DFT results

Compound  Symmetry  Method  DOS(E$_F$) [per eV per atom]
Mg3Ni4Ga2  C2/m  DFT-r2SCAN  0.48
Ta14WMo  P4/mmm  DFT-r2SCAN  1.13
orthorhombic TmPdGa$_2$  No. 63  DFT-r2SCAN  0.35
orthorhombic V$_5$Ru$_6$Ir  No. 71  DFT-r2SCAN  0.75
tetragonal Li$_2$RhH$_4$  No. 139  DFT-r2SCAN  0.057
monoclinic Ag$_4$In$_5$Ga  No. 12  DFT-r2SCAN  0.35
monoclinic Ba$_8$RhIn$_2$  No. 12  DFT-r2SCAN  0.69
triclinic CsRb$_6$Au$_2$O  No. 1  DFT-r2SCAN  0.44
monoclinic Y$_4$Ta$_2$In$_3$C$_3$  No. 15  DFT-r2SCAN  0.35
monoclinic Rb$_2$Tl$_2$Te$_3$  No. 12  r2SCAN+rVV10  0.020
cubic Ta$_6$FeAl  No. 200  DFT-r2SCAN  0.72
V3Cr2B6  Cmmm  DFT-r2SCAN  0.50
orthorhombic Ag$_6$Au$_2$Sb  No. 71  DFT-r2SCAN  0.28
tetragonal BiMnPtO$_6$  No. 102  DFT-r2SCAN  0.15
tetragonal La$_3$Pd$_{12}$Ga  No. 123  DFT-r2SCAN  0.35
monoclinic TiW  No. 11  DFT-r2SCAN  0.95
hexagonal TiFe$_6$P$_4$  No. 187  DFT-r2SCAN  0.24
cubic SrMg$_3$Ni  No. 221  DFT-r2SCAN  0.49
rhombohedral Sr$_2$Ni$_2$Ge  No. 166  r2SCAN+rVV10  0.66
orthorhombic ScMgB$_4$  No. 71  DFT-r2SCAN  0.17
MnPd5In2  Fmmm  DFT-r2SCAN  0.31
orthorhombic Sr$_3$In$_2$Bi$_4$  No. 58  r2SCAN+rVV10  0.017
hexagonal SrPdP  No. 194  DFT-r2SCAN  0.46
CrReO4  C2/m  r2SCAN+U  0.081